DFT results

Zn3HgBe3Te7 [R3m, no. 160] by SevenNet-0 (machine-learned potential) -> volume of the conventional unit cell (hexagonal axes, Z = 3) 1148 Å³
InAl2P3 [Imm2] by SevenNet-0 (machine-learned potential) -> cell volume V 269.6 Å³, number of atoms in the cell 12, volume per atom 22.47 Å³
Al4TaHf [F-43m, no. 216] by DFT-LDA -> cell volume V 377.4 Å³, number of atoms in the cell 24
ReCl6 [R-3, no. 148] by r2SCAN+rVV10 -> unit cell volume (hexagonal axes) 494.6 Å³, number of formula units Z 3, volume per atom 23.55 Å³
RuSr3Sb3 [P6_3/mcm, no. 193] by r²SCAN -> volume of the conventional unit cell (14 atoms) 466.1 Å³
α-PbF2 by WC -> unit cell volume 187.7 Å³, number of atoms in the cell 12
CaSr2As2 [Ibam, no. 72] by r2SCAN+rVV10 -> unit cell volume (20 atoms) 635.6 Å³
NbSSe [P-6m2] by GFN1-xTB (tight binding) -> cell volume V 196.0 Å³, number of atoms in the cell 12
AlAuCa [Pnma, no. 62] by r²SCAN -> volume of the conventional unit cell 254.9 Å³, number of atoms in the cell 12
δ-WN [P-6m2, no. 187] by GGA-PBEsol -> cell volume 20.19 Å³, number of formula units Z 1
YGe2 [I4/mmm, no. 139] by HSE -> unit cell volume 138.8 Å³, number of formula units Z 2
Au2CuBa4 [C2/m, no. 12] by GGA-PBEsol -> volume of the unit cell (14 atoms) 522.2 Å³